Calculated properties

Calculations on TmNi4Cd (space group #216) with r2SCAN meta-GGA yield a shear modulus G of 71.1 GPa, a Young modulus of 185 GPa, a Poisson's ratio ν of 0.30, a volumetric mass density of 10.4 g/cm3, a bulk modulus of elasticity of 152 GPa and a universal elastic anisotropy index of 0.10.
Calculations on Ta2Pt9Cu (space group #123) with r2SCAN meta-GGA yield a shear modulus G of 100 GPa, a Young modulus of 267 GPa, a Poisson's ratio ν of 0.33, a volumetric mass density of 19.8 g/cm3, a bulk modulus of elasticity of 261 GPa and a universal elastic anisotropy index of 0.42.
With r2SCAN meta-GGA, we obtain for Ba2Ag4Sn3Sb (space group #115) a shear modulus G of 16.7 GPa, a Young modulus of 45.4 GPa, a Poisson's ratio ν of 0.36, a volumetric mass density of 7.27 g/cm3 and a bulk modulus of elasticity of 54.2 GPa.
In experiments on Nd2Ti2O7 (P21/m), the density is 5.85 g/cm³. With r2SCAN meta-GGA, we obtain for monoclinic Nd2Ti2O7 (space group #4) a shear modulus G of 78.5 GPa, a Young modulus of 202 GPa, a Poisson's ratio ν of 0.29, a volumetric mass density of 6.04 g/cm3, a bulk modulus of elasticity of 154 GPa and a universal elastic anisotropy index of 0.55.
With r2SCAN meta-GGA, we obtain for CaLa3Ag4 (space group #123) a shear modulus G of 18.9 GPa, a Young modulus of 50.4 GPa, a Poisson's ratio ν of 0.34, a volumetric mass density of 6.81 g/cm3, a bulk modulus of elasticity of 51.5 GPa and a universal elastic anisotropy index of 0.20.
Calculations on Ba2PdSn6 (space group #164) with r2SCAN meta-GGA yield a shear modulus G of 21.4 GPa, a Young modulus of 53.2 GPa, a Poisson's ratio ν of 0.24, a volumetric mass density of 6.91 g/cm3, a bulk modulus of elasticity of 31.9 GPa and a universal elastic anisotropy index of 0.38.
Calculations on SrSc2In3 (space group P4/mmm) with r2SCAN meta-GGA yield a shear modulus G of 25.4 GPa, a Young modulus of 65.6 GPa, a Poisson's ratio ν of 0.29, a volumetric mass density of 5.66 g/cm3, a bulk modulus of elasticity of 52.5 GPa and a universal elastic anisotropy index of 3.6.
With r2SCAN meta-GGA, we obtain for KHf2N3 (space group #139) a shear modulus G of 65 GPa and a Young modulus of 172 GPa.